crystal, space group, theory, remark, result
Pt4Tl2Bi3I3, Cm, r²SCAN+D3(BJ), -, unit cell volume 684.6 Å³; number of atoms in the cell 24
GaAs, P6_3/mmc, DFT (r2SCAN), -, unit cell volume (4 atoms) 76.44 Å³
AuInTe2, R3m, DFT (r2SCAN), -, unit cell volume (hexagonal axes) 408.9 Å³; number of formula units Z 3; volume per atom 34.07 Å³
Te2PtS6, C2/m, rev-vdW-DF2, -, unit cell volume (Z = 2) 419.6 Å³; volume per atom 23.31 Å³
ordered Hg0.5Zn0.5S0.5Se0.5, R3m, DFT (PBE), -, "unit cell volume (hexagonal axes, 12 atoms) 304.7 Å³"
NbWMo2Rh2, Imm2, DFT (r2SCAN), -, unit cell volume 188.8 Å³; number of atoms in the cell 12
γ-Si3N4, Fd-3m, DFT (PBEsol), -, unit cell volume 463.7 Å³; number of atoms in the cell 56
Ga3Al2BAs6, P3m1, DFT (LDA), -, unit cell volume 250.4 Å³; number of atoms in the cell 12
Hf4IrAuSi4, P4/m, DFT (r2SCAN), -, unit cell volume 164.3 Å³; number of formula units Z 1; volume per atom 16.43 Å³
Pr3Fe6Ge2, Im-3m, DFT (PBE), -, unit cell volume 755.9 Å³; number of formula units Z 4
Sr3P4, Fdd2, DFT (r2SCAN), -, unit cell volume (56 atoms) 1460 Å³; volume per atom 26.08 Å³
Nb4Rh4BiSb3, P-43m, hybrid DFT (HSE06), -, unit cell volume 237.6 Å³; number of atoms in the cell 12
Na2TiTeO6, R3, hybrid DFT (HSE06), -, unit cell volume (hexagonal axes) 373.2 Å³; number of formula units Z 3; volume per atom 12.44 Å³
K2ScSbTe4, P2/m, DFT (PBEsol), -, unit cell volume (Z = 1) 264.6 Å³; volume per atom 33.07 Å³
Cs3NbAl2C3, P-62m, optB88-vdW, -, unit cell volume 205.7 Å³; number of atoms in the cell 9; volume per atom 22.86 Å³
ordered Hf1.5Ti1.5Al, Pmm2, PET-OMAD-S (machine-learned potential), -, unit cell volume 145.3 Å³; number of atoms in the cell 8
ordered Mg0.5Cd0.5S, P3m1, MACE-MPA-0 (machine-learned potential), -, unit cell volume 98.77 Å³; number of atoms in the cell 4
Ni2ZnSn4, C2/m, r²SCAN+rVV10, -, unit cell volume 268.1 Å³; number of formula units Z 2
ScRuGe, P-62m, LAK, -, unit cell volume 150.1 Å³; number of formula units Z 3; volume per atom 16.68 Å³
InAsS, P2_1/m, PET-OMAD-S (machine-learned potential), -, unit cell volume (Z = 2) 128.2 Å³; volume per atom 21.37 Å³
α-NaVO3, C2/c, revTPSS, -, unit cell volume (Z = 8) 580.0 Å³
rock-salt YbS, -, DFT (r2SCAN), -, unit cell volume 174.4 Å³; number of atoms in the cell 8
ZrSnSSe3, Cm, r²SCAN+D3(BJ), -, unit cell volume 302.7 Å³; number of formula units Z 2
ordered CdS0.5Se0.5, Pmmn, DFT (PBEsol), doubtful: it relaxed to a cell whose proportions differ from the given one's by over 8%, unit cell volume 168.4 Å³; number of atoms in the cell 8
CuNbAl2, P4/mmm, r²SCAN+rVV10, -, unit cell volume 58.68 Å³; number of formula units Z 1
PbZn5S4Te2, R3, DFT (r2SCAN), -, unit cell volume (hexagonal axes) 884.8 Å³; number of formula units Z 3
IrRhNiAl3, P4mm, DFT (PBEsol), -, unit cell volume 76.59 Å³; number of atoms in the cell 6; volume per atom 12.77 Å³
Mg4RhPd2Ag, R-3m, DFT (PBEsol), -, unit cell volume (hexagonal axes) 377.9 Å³; number of atoms in the cell 24; volume per atom 15.75 Å³
Li3Zn2F7, Cmc2_1, DFT (r2SCAN), -, unit cell volume (Z = 4) 484.8 Å³
ordered GaP0.25Sb0.75, Amm2, DFT (PBEsol), -, unit cell volume 420.8 Å³; number of atoms in the cell 16
Ni3CuGe2, Imma, DFT (r2SCAN), -, unit cell volume 284.9 Å³; number of atoms in the cell 24
AcPtP, I4_1md, DFT (r2SCAN), -, unit cell volume (12 atoms) 273.5 Å³; volume per atom 22.79 Å³